Calculated properties

La2Al3Sn in Pmm2, No. 25 by r2SCAN meta-GGA -> reflectivity (450 nm) 47 %, reflectivity (550 nm) 45 %, reflectivity (633 nm) 49 %, reflectivity (650 nm) 51 %
Hf2TiRh9 in P4/mmm by r2SCAN meta-GGA -> reflectivity (450 nm) 52 %, reflectivity (550 nm) 60 %, reflectivity (633 nm) 61 %, reflectivity (650 nm) 62 %
LaY2Mg3Ir3 in Amm2, No. 38 by r2SCAN meta-GGA -> reflectivity (450 nm) 55 %, reflectivity (550 nm) 54 %, reflectivity (633 nm) 56 %, reflectivity (650 nm) 57 %
SrIn2Ga in Amm2, No. 38 by r2SCAN meta-GGA -> reflectivity (450 nm) 68 %, reflectivity (550 nm) 66 %, reflectivity (633 nm) 63 %, reflectivity (650 nm) 63 %
W3Rh5 in Cmmm, No. 65 by r2SCAN meta-GGA -> reflectivity (450 nm) 65 %, reflectivity (550 nm) 67 %, reflectivity (633 nm) 67 %, reflectivity (650 nm) 67 %
La4NTeSe2 in Cmcm, No. 63 by r²SCAN+rVV10 -> reflectivity (450 nm) 20 %, reflectivity (550 nm) 17 %, reflectivity (633 nm) 20 %, reflectivity (650 nm) 21 %
Y4AuTe3 in Cmmm, No. 65 by r²SCAN+rVV10 -> reflectivity (450 nm) 27 %, reflectivity (550 nm) 30 %, reflectivity (633 nm) 32 %, reflectivity (650 nm) 32 %
1T-tantalum carbosulfide by r²SCAN+rVV10 -> reflectivity (450 nm) 33 %, reflectivity (550 nm) 27 %, reflectivity (633 nm) 22 %, reflectivity (650 nm) 26 %